Crystal; Space group; System; Functional; Remark; Result
ZrTe; P-6m2; Hf(Zr) center, 1 in every 18 substituted; PBEsol; -; average DOS within approximately ±0.4 eV of the Fermi level 0.245 states/eV per atom
amorphous 75HfO2–25Ta2O5 (mol%); -; -; r2SCAN with HSE06's shift; a learned potential made the glass; "computed band gap energy by the Tauc method 4.952 eV; n(633 nm) 2.095"
Tl3In3SnBr8; R-3m; -; r2SCAN+rVV10; -; "computed direct gap Eg^dir 1.81 eV; computed band gap with SOC 1.69 eV"
Ag2CdSnSe2S2(101) surface; Fmm2; S termination above CdSn, from the bulk band edges; HSE06; -; CBM depth below vacuum 6.42 eV
Cu5Al4; I4/mmm; -3% strain applied along the [100] axis; PBEsol; -; "average DOS within approximately ±0.2 eV of the Fermi level 0.313 states/eV per atom; E_strained − E_unstrained 3.504 meV per atom; σ_uniaxial (tensile > 0) -3.752 GPa"
SrNb2O4; Pbcm; Cl(O) center, Wyckoff 4d, x = 0.49, y = 0.65, z = 0.25; r2SCAN with HSE06 band edges; further charges may be stable; "trap level Et − Ev (1-/0) 0.88 eV; trap depth Ec − Et (1-/0) 1.01 eV"
TaRu; P4/mmm; -; r2SCAN; -; ρλ along the worst axis 6.90 ×10⁻¹⁶ Ω m²
Ag2CoV2S6; C2/m; -; r2SCAN; -; "44 component of the elastic stiffness tensor in Voigt notation 38.8 GPa; 55 component of the elastic stiffness tensor in Voigt notation 9.8 GPa; 66 component of the elastic stiffness tensor in Voigt notation 6.0 GPa; 15 component of the elastic stiffness tensor in Voigt notation 14.8 GPa; 25 component of the elastic stiffness tensor in Voigt notation -3.3 GPa; 35 component of the elastic stiffness tensor in Voigt notation -17.9 GPa"
Ga2Al2N3As; Pm; -; LAK; -; computed E_gap 0.19 eV
HfOS; P2_13; Fe(Hf) center, Δμ at the growth limit of lowest defect ΔHf; r2SCAN with HSE06 band edges; -; "formation energy in the +2 charge state with the Fermi level at the valence band maximum 4.12 eV; formation energy in the +1 charge state with the Fermi level at the valence band maximum 3.80 eV; formation energy in the 0 charge state with the Fermi level at the valence band maximum 3.66 eV; formation energy in the -1 charge state with the Fermi level at the valence band maximum 4.21 eV; formation energy in the -2 charge state with the Fermi level at the valence band maximum 6.62 eV; formation energy in the -3 charge state with the Fermi level at the valence band maximum 10.56 eV"
AgSb2TeSe3; R-3m; -; r2SCAN+rVV10; -; "occupied Te 5s band centre relative to EF -11.13 eV; Te 5p orbital occupancy per atom 4.3; occupied Te 5p band centre relative to EF -2.49 eV; Se 4p orbital occupancy per atom 4.6; occupied Se 4p band centre relative to EF -2.82 eV"
CaFeIn; P2/m; -; r2SCAN; -; "ρ_calc 5.09 g cm⁻³; energy above the convex hull of competing phases 64 meV per atom; E_coh 3.38 eV/atom; DOS at the Fermi level 0.45 per eV per atom"
PtSO4; P4_2/m; -; r2SCAN; -; formation energy from the elements -0.98 eV/atom
ordered GeSe0.25S0.75; P-1; F(Se) center; r2SCAN+rVV10 with HSE06 band edges; further charges may be stable; PL FWHM (300 K, hole capture, initial charge -1) 0.35 eV
Sc3RuAl3Sn2; P-62m; -; rev-vdW-DF2; -; formation energy from the elements -0.64 eV/atom
ZnBe2S3; Fdd2; interstitial H; DD-RSH-CAM; -; "trap level Et − Ev (1-/1+) 2.69 eV; trap depth Ec − Et (1-/1+) 1.99 eV"